First-principles data

formula & symmetry & theory & result \\
\hline
NaTe$_3$ & No. 165 & r²SCAN+rVV10 & cell volume 1535 Å³; number of atoms in the cell 48 \\
AgCuZrTe$_3$ & No. 12 & r²SCAN+rVV10 & unit cell volume (24 atoms) 637.2 Å³; volume per atom 26.55 Å³ \\
Au$_2$GeSe$_3$ & No. 9 & DFT-r2SCAN & volume of the unit cell (Z = 4) 620.7 Å³ \\
Mg2ZnCl6 & C2/m & SevenNet-0+D3(BJ) (machine-learned potential) & unit-cell volume 397.6 Å³; number of atoms in the cell 18 \\
Pd$_2$CuIn & No. 156 & DFT-r2SCAN & unit cell volume 63.53 Å³; number of atoms in the cell 4 \\
Be$_4$WO$_7$ & No. 186 & DFT-PBEsol & conventional cell volume 218.9 Å³; number of formula units Z 2 \\
Ti$_2$InC MAX phase & - & PET-OMAD-S (machine-learned potential) & volume of the conventional unit cell (8 atoms) 117.3 Å³; volume per atom 14.66 Å³ \\
GdCu18In9Ga8O36 & P-3m1 & r²SCANh & unit cell volume (Z = 1) 897.1 Å³; volume per atom 12.46 Å³ \\